First-principles data

- KTaSiO5 (space group C2/c, No. 15): r2SCAN shifted to the HSE06 gap photon energy at which the direct absorption coefficient reaches 1 μm⁻¹ 5.28 eV, calculated E_onset − E_g 0.17 eV, photon energy at which the direct absorption coefficient reaches 10 μm⁻¹ 5.65 eV, linear absorption coefficient (direct transitions, 589 nm) 0.00 per μm, theoretical maximum power conversion efficiency of a 0.5 μm thick solar cell from direct absorption 0.0 %